Simulation summary

formula & space group & method & result \\
\hline
BiInPd2Ti2 & I-42d & DFT (PBEsol) & cell volume (24 atoms) 477.0 Å³ \\
Ta3NbSe10 & Cm & MACE-MPA-0 (machine-learned potential) & unit cell volume 791.0 Å³; number of formula units Z 2; volume per atom 28.25 Å³ \\
NaO & P-62m & DFT (PBEsol) & conventional cell volume 147.7 Å³; number of atoms in the cell 12 \\
Al8Pd & I4/mmm & SG4 & cell volume (18 atoms) 282.1 Å³ \\